Calculated properties

When Ba4Zr3Se10 [I4/mmm, no. 139] is calculated with DFT-r2SCAN, the electron effective mass is 0.25 mₑ.
We ran DFT-PBEsol on Y2Sc4In2PN [I4/mmm, no. 139] and found that its transverse wave speed cT in a polycrystalline solid is 3.427 km/s and its θD from elastic constants is 406.9 K.
When Ga2S3 [I41md] (+1% uniaxial strain along [001]) is calculated with mBJ, the electron effective mass is 0.40 mₑ.
When amorphous Ca13.1O59.5Al12.6Si12.6Mg2.2 is calculated with r²SCAN+rVV10 (remark: a learned potential made the glass; this method failed its lab check; its conductivities tend to be low), the Allen-Feldman thermal conductivity at 100 K is 0.481 W/(m·K), the Allen-Feldman thermal conductivity at 150 K is 0.676 W/(m·K), the Allen-Feldman thermal conductivity at 200 K is 0.805 W/(m·K), the Allen-Feldman thermal conductivity at 250 K is 0.893 W/(m·K), the Allen-Feldman thermal conductivity at 400 K is 1.04 W/(m·K) and the Allen-Feldman thermal conductivity at 500 K is 1.08 W/(m·K).
When Rh5B4 [P6_3/mmc, no. 194] is calculated with DFT-r2SCAN, the intensity reflection coefficient at 450 nm is 44 %, the intensity reflection coefficient at 550 nm is 44 %, the intensity reflection coefficient at 633 nm is 50 % and the intensity reflection coefficient at 650 nm is 50 %.
When SrGe2O3S2 [P2_1/c, no. 14] is calculated with DFT-r2SCAN, the Pugh's ductility index (B/G) is 2.01, the longitudinal sound velocity vL is 4.32 km/s, the transverse sound velocity is 2.36 km/s, the Debye sound velocity vD is 2.64 km/s, the Debye temperature (ΘD) is 296 K and the minimum lattice contribution to the thermal conductivity is 0.72 W/(m·K).
We ran DFT-r2SCAN on TiV5Fe6 [Cmmm, no. 65] and found that its nearest-neighbour bond length d(V–Fe) is 2.52 Å and its nearest-neighbour bond length d(Ti–Fe) is 2.57 Å.
We ran DFT-HSE06 on In3GaAs3P [P4/mmm, no. 123] (+1.2% biaxial strain in the (001) plane) and found that its density of states N(E) averaged over approximately EF ± 0.2 eV is 0.438 states/eV per atom.